Calculated properties

[r2SCAN meta-GGA] tetragonal CoY₅Se₄ in No. 87: energy above hull = 30 meV/atom, cohesive energy = 5.20 eV/atom, states at Fermi level = 0.13 per eV per atom, unenhanced Sommerfeld coefficient = 3.0 mJ/(mol K²), density = 5.61 g/cm³
[DFT (PBEsol)] rhombohedral barium metatitanate (BaTiO3), at 8 GPa: entropy at 298.15 K = 103.35 J/(mol K) [experiment: BaTiO3 (P4mm) at ambient pressure: standard entropy = 107.9 J/(mol K) (298 K)]
[PBEsol+DMFT] tetragonal Pt₂NbLi in No. 123: electronic heat capacity coefficient γ = 6.424 mJ/(mol K²)
[PBEsol+DMFT] tetragonal Ru₂ZrSi₂ in No. 139: electronic heat capacity coefficient γ = 4.250 mJ/(mol K²)
[r2SCAN meta-GGA] trigonal Ag₂SrBaP₂ in No. 164: lowest optical phonon at the zone centre (negative if imaginary) = 75.28 cm⁻¹, mean linear thermal expansion coefficient at 300 K = 14.74 10⁻⁶/K, thermal expansion coefficient across the c axis at 300 K = 13.94 10⁻⁶/K, thermal expansion coefficient along the c axis at 300 K = 16.33 10⁻⁶/K, mean Grüneisen parameter at 300 K = 1.568, heat capacity at constant pressure at 300 K = 146.16 J/(mol K)
[r2SCAN meta-GGA] orthorhombic Ni₃La₄Si in No. 25: energy above hull = 34 meV/atom, cohesive energy = 4.70 eV/atom, states at Fermi level = 0.82 per eV per atom, unenhanced Sommerfeld coefficient = 15.44 mJ/(mol K²), density = 6.77 g/cm³
[PBEsol+DMFT] rhombohedral Al₂NiCo₄Ru in No. 166: electronic heat capacity coefficient γ = 116.96 mJ/(mol K²)
[r2SCAN meta-GGA] rhombohedral Rh₂NiBa in No. 160: cohesive energy = 4.49 eV/atom, states at Fermi level = 0.93 per eV per atom, unenhanced Sommerfeld coefficient = 8.72 mJ/(mol K²), density = 7.49 g/cm³